Computed values

We ran r2SCAN+rVV10 on KCl3 (P-3c1) and found that its net magnetic moment is 0.00 μB per formula unit.
We ran r²SCAN on tetragonal MnZr<sub>3</sub> (No. 123) and found that its net magnetic moment is 0.00 μB per formula unit.
When monoclinic CsRh<sub>3</sub>Se<sub>5</sub> (No. 12) is calculated with r2SCAN+rVV10, the net magnetic moment is 0.00 μB per formula unit.
When LiLu15Ti7WO40 (P1) is calculated with r2SCANh, the net magnetic moment is 0.00 μB per formula unit.
We ran HSEsol on CsRb5Te3 (P3m1) and found that its net magnetic moment is 0.00 μB per formula unit.
When tetragonal GaMn<sub>2</sub>Ru (No. 123) is calculated with SCAN, the net magnetic moment is 0.00 μB per formula unit.
We ran r2SCAN+U on rhombohedral CoF<sub>6</sub>Sn (No. 148) and found that its net magnetic moment is 0.00 μB per formula unit.
When monoclinic CrPd<sub>4</sub>Ti (No. 12) is calculated with HLE17 (remark: not the ground state; doubtful), the net magnetic moment is 3.15 μB per formula unit.
When tetragonal Pd<sub>8</sub>Si (No. 139) is calculated with r²SCAN, the net magnetic moment is 0.00 μB per formula unit.
We ran r²SCAN on tetragonal AlDy<sub>2</sub>InLa<sub>2</sub>Mg<sub>2</sub> (No. 115) (remark: 4f moments left out) and found that its net magnetic moment is 0.00 μB per formula unit.
We ran r²SCAN on orthorhombic Co<sub>5</sub>Ta<sub>3</sub> (No. 63) (remark: the magnetic order is undecided) and found that its net magnetic moment is 0.00 μB per formula unit.
We ran r²SCAN on orthorhombic Bi<sub>4</sub>Ca<sub>3</sub> (No. 63) and found that its net magnetic moment is 0.00 μB per formula unit.